Compound & Symmetry & Functional & Result \\
\hline
ordered Sn0.125Ge0.125Si0.75 & Pmm2 & DFT-LDA & volume of the conventional unit cell 173.6 Å³; number of atoms in the cell 8; volume per atom 21.70 Å³ \\
TiTaNb & I4mm & DFT (PBEsol) & volume of the conventional unit cell 102.9 Å³; number of atoms in the cell 6 \\
La2InSbTe6 & Cm & rVV10 & volume of the conventional unit cell (20 atoms) 752.2 Å³; volume per atom 37.61 Å³ \\
ZrZn3 & P63/mmc & r²SCAN+SOC & volume of the conventional unit cell 128.0 Å³; number of formula units Z 2; volume per atom 16.01 Å³ \\